trigonal GeS [#159] | optB86b-vdW | energy barrier for interlayer sliding 0.35 meV/Å^2 | interlayer slip barrier (harder-to-shear interface if there are two) 26.56 meV/Å^2
orthorhombic GdTe$_3$ [#63] | r2SCAN+rVV10 | energy barrier for interlayer sliding 3.99 meV/Å^2
rhombohedral LiTiV$_2$F$_{15}$ [#161] | r2SCAN+U+rVV10 | energy barrier for interlayer sliding 1.31 meV/Å^2
PtCr2O8 [C2/m] | r2SCAN+rVV10 | energy barrier for interlayer sliding 11.30 meV/Å^2
Cu4Al5Si4O18 [Pm] | r2SCAN+U+rVV10 | energy barrier for interlayer sliding 2.31 meV/Å^2 | interlayer slip barrier (harder-to-shear interface if there are two) 2.31 meV/Å^2
rhombohedral HgGa$_2$S$_2$ [#166] | r2SCAN+rVV10 | energy barrier for interlayer sliding 1.31 meV/Å^2 | interlayer slip barrier (harder-to-shear interface if there are two) 1.31 meV/Å^2
monoclinic Sc$_2$Sn$_3$Br$_{12}$ [#11] | r2SCAN+rVV10 | energy barrier for interlayer sliding 2.65 meV/Å^2 | interlayer slip barrier (harder-to-shear interface if there are two) 2.65 meV/Å^2
tetragonal Ca$_2$NiO$_3$Br [#129] | r2SCAN+U+rVV10 | energy barrier for interlayer sliding 5.98 meV/Å^2 | interlayer slip barrier (harder-to-shear interface if there are two) 5.98 meV/Å^2
monoclinic MnPdTe$_4$ [#12] | r2SCAN+rVV10 | energy barrier for interlayer sliding 8.37 meV/Å^2 | interlayer slip barrier (harder-to-shear interface if there are two) 8.37 meV/Å^2
monoclinic ordered VSe$_{1.5}$S$_{0.5}$ [#6] | r2SCAN+rVV10 | energy barrier for interlayer sliding 3.38 meV/Å^2 | interlayer slip barrier (harder-to-shear interface if there are two) 3.38 meV/Å^2